Simulation summary

CuBa<sub>8</sub>Si<sub>16</sub> (No. 6) / DFT (r2SCAN) / Fermi-level DOS projected onto Ba 5d orbitals (per eV per Ba atom): 0.25 / Fermi-level DOS projected onto Cu 3d orbitals (per eV per Cu atom): 0.012 / Fermi-level DOS projected onto Si 3p orbitals (per eV per Si atom): 0.099
ZrScSr<sub>2</sub>As<sub>4</sub> (No. 10) / r²SCAN+rVV10 / Fermi-level DOS projected onto Sr 4d orbitals (per eV per Sr atom): 0.16 / Fermi-level DOS projected onto Sc 3d orbitals (per eV per Sc atom): 0.15 / Fermi-level DOS projected onto Zr 4d orbitals (per eV per Zr atom): 0.16 / Fermi-level DOS projected onto As 4s orbitals (per eV per As atom): 0.005 / Fermi-level DOS projected onto As 4p orbitals (per eV per As atom): 0.46
Cu<sub>3</sub>AsS<sub>4</sub> (No. 121) / DFT (r2SCAN) / Fermi-level DOS projected onto Cu 3d orbitals (per eV per Cu atom): 0.033 / Fermi-level DOS projected onto As 4s orbitals (per eV per As atom): 0.014 / Fermi-level DOS projected onto As 4p orbitals (per eV per As atom): 0.002 / Fermi-level DOS projected onto S 3p orbitals (per eV per S atom): 0.034
Ag3Zn6Ga2 (C2/m) / DFT (r2SCAN) / Fermi-level DOS projected onto Ag 4d orbitals (per eV per Ag atom): 0.037 / Fermi-level DOS projected onto Zn 3d orbitals (per eV per Zn atom): 0.007 / Fermi-level DOS projected onto Ga 4s orbitals (per eV per Ga atom): 0.10 / Fermi-level DOS projected onto Ga 4p orbitals (per eV per Ga atom): 0.32
Rh<sub>4</sub>HfMg<sub>3</sub> (No. 166) / DFT (r2SCAN) / Fermi-level DOS projected onto Hf 5d orbitals (per eV per Hf atom): 0.30 / Fermi-level DOS projected onto Rh 4d orbitals (per eV per Rh atom): 0.43
VTaB<sub>3</sub> (No. 63) / DFT (r2SCAN) / Fermi-level DOS projected onto Ta 5d orbitals (per eV per Ta atom): 0.44 / Fermi-level DOS projected onto V 3d orbitals (per eV per V atom): 1.05 / Fermi-level DOS projected onto B 2p orbitals (per eV per B atom): 0.075
IrRh<sub>2</sub>Sr<sub>2</sub> (No. 71) / DFT (r2SCAN) / Fermi-level DOS projected onto Sr 4d orbitals (per eV per Sr atom): 0.18 / Fermi-level DOS projected onto Rh 4d orbitals (per eV per Rh atom): 0.62 / Fermi-level DOS projected onto Ir 5d orbitals (per eV per Ir atom): 0.74
Cr<sub>2</sub>MnLi<sub>3</sub>Se<sub>6</sub> (No. 12) / DFT (r2SCAN) / Fermi-level DOS projected onto Mn 3d orbitals (per eV per Mn atom): 0.90 / Fermi-level DOS projected onto Cr 3d orbitals (per eV per Cr atom): 0.18 / Fermi-level DOS projected onto Se 4p orbitals (per eV per Se atom): 0.42
PdPt5B3 (C2/m) / DFT (r2SCAN) / Fermi-level DOS projected onto Pd 4d orbitals (per eV per Pd atom): 0.23 / Fermi-level DOS projected onto Pt 5d orbitals (per eV per Pt atom): 0.25 / Fermi-level DOS projected onto B 2p orbitals (per eV per B atom): 0.19
RuAg<sub>3</sub>Br<sub>6</sub>Cl<sub>2</sub> (No. 12) / r²SCAN+rVV10 / Fermi-level DOS projected onto Ag 4d orbitals (per eV per Ag atom): 0.42 / Fermi-level DOS projected onto Ru 4d orbitals (per eV per Ru atom): 0.84 / Fermi-level DOS projected onto Br 4p orbitals (per eV per Br atom): 0.26 / Fermi-level DOS projected onto Cl 3p orbitals (per eV per Cl atom): 0.47
RuY<sub>2</sub> (No. 139) / r²SCAN+rVV10 / Fermi-level DOS projected onto Y 4d orbitals (per eV per Y atom): 0.35 / Fermi-level DOS projected onto Ru 4d orbitals (per eV per Ru atom): 0.23
Mo<sub>4</sub>V<sub>2</sub>Nb<sub>5</sub> (No. 12) / DFT (r2SCAN) / Fermi-level DOS projected onto Nb 4d orbitals (per eV per Nb atom): 0.73 / Fermi-level DOS projected onto V 3d orbitals (per eV per V atom): 1.10 / Fermi-level DOS projected onto Mo 4d orbitals (per eV per Mo atom): 0.51
PtRhLa<sub>4</sub> (No. 15) / DFT (r2SCAN) / Fermi-level DOS projected onto La 5d orbitals (per eV per La atom): 1.10 / Fermi-level DOS projected onto La 4f orbitals (per eV per La atom): 0.10 / Fermi-level DOS projected onto Rh 4d orbitals (per eV per Rh atom): 0.18 / Fermi-level DOS projected onto Pt 5d orbitals (per eV per Pt atom): 0.098
ZnCa<sub>2</sub>Sb (No. 38) / r²SCAN+rVV10 / Fermi-level DOS projected onto Ca 3d orbitals (per eV per Ca atom): 0.27 / Fermi-level DOS projected onto Zn 3d orbitals (per eV per Zn atom): 0.003 / Fermi-level DOS projected onto Sb 5s orbitals (per eV per Sb atom): 0.008 / Fermi-level DOS projected onto Sb 5p orbitals (per eV per Sb atom): 0.038
AgCo3Pd2Se8 (R3m) / DFT (r2SCAN) / Fermi-level DOS projected onto Ag 4d orbitals (per eV per Ag atom): 0.15 / Fermi-level DOS projected onto Co 3d orbitals (per eV per Co atom): 0.50 / Fermi-level DOS projected onto Pd 4d orbitals (per eV per Pd atom): 0.46 / Fermi-level DOS projected onto Se 4p orbitals (per eV per Se atom): 0.45
AlRhTh (No. 189) / DFT (r2SCAN) / Fermi-level DOS projected onto Th 6d orbitals (per eV per Th atom): 0.60 / Fermi-level DOS projected onto Th 5f orbitals (per eV per Th atom): 0.23 / Fermi-level DOS projected onto Rh 4d orbitals (per eV per Rh atom): 0.26 / Fermi-level DOS projected onto Al 3p orbitals (per eV per Al atom): 0.40